Calculated properties

Formula  Space group  Functional  Remark  Result
TaSi  Pnma  r²SCAN  -  unit-cell volume 121.5 Å³; number of atoms in the cell 8
Mo5W3  Cmmm  GGA-PBEsol  -  unit-cell volume (16 atoms) 247.3 Å³
Li2BaSrSb2  P-3m1  HSEsol+SOC  -  unit-cell volume 173.4 Å³; number of atoms in the cell 6
CaRhS3  Cmcm  GGA-PBEsol  -  unit-cell volume 350.5 Å³; number of formula units Z 4
La4CuP4O  P2/m  r²SCAN+rVV10  -  unit-cell volume 466.6 Å³; number of formula units Z 2; volume per atom 23.33 Å³
CuZnO2  P4/mmm  MACE-MPA-0 (machine-learned potential)  -  unit-cell volume 39.48 Å³; number of atoms in the cell 4; volume per atom 9.870 Å³
Zr8C2N3  C2/m  r²SCAN  -  unit-cell volume (Z = 2) 398.1 Å³
BiGaS3  P2_1/m  r²SCAN  doubtful: two programs disagree under PBEsol  unit-cell volume 266.5 Å³; number of formula units Z 2
Ba6MgAu3  P2_1/m  r²SCAN  -  unit-cell volume 889.8 Å³; number of formula units Z 2
RuRhCdSn  F-43m  r²SCAN  -  unit-cell volume (Z = 4) 259.7 Å³
bismuth(III) selenide  P-3m1  r²SCAN+rVV10  -  unit-cell volume 147.8 Å³; number of atoms in the cell 5; volume per atom 29.57 Å³
Cu2BH3S4  Cm  HSEsol  -  unit-cell volume 270.2 Å³; number of formula units Z 2; volume per atom 13.51 Å³
CaB2C2  I4/mcm  GGA-PBEsol  -  unit-cell volume 207.1 Å³; number of formula units Z 4
Cs6OSe2  P-3m1  r²SCAN  -  unit-cell volume 350.0 Å³; number of formula units Z 1; volume per atom 38.89 Å³
FePt  R-3m  PET-OMat-S (machine-learned potential)  -  unit-cell volume (hexagonal axes, 6 atoms) 84.39 Å³; volume per atom 14.06 Å³
Cu4TiS4  I-42m  GGA-PBE  -  unit-cell volume 319.1 Å³; number of atoms in the cell 18
full-Heusler Pd2TiSn  -  r²SCANh  -  unit-cell volume 262.4 Å³; number of atoms in the cell 16
ThOs2SiC  Cmcm  r²SCAN  -  unit-cell volume 319.0 Å³; number of formula units Z 4
Ca6Ag5Sb  Immm  r²SCAN  -  unit-cell volume (24 atoms) 614.6 Å³
GdNi4Ga2Al  R-3m  r²SCAN  -  unit-cell volume (hexagonal axes) 344.1 Å³; number of atoms in the cell 24
Tl2Ag2TiS4  I-42m  r²SCAN+rVV10  -  unit-cell volume (18 atoms) 511.0 Å³
thorium monocarbide  P6_3/mmc  r²SCAN  -  unit-cell volume (12 atoms) 230.5 Å³
PtCoGeSi  Pmn2_1  GGA-PBEsol  -  unit-cell volume 110.6 Å³; number of atoms in the cell 8
CsPaO3  Pm-3m  HSE  -  unit-cell volume 85.90 Å³; number of atoms in the cell 5; volume per atom 17.18 Å³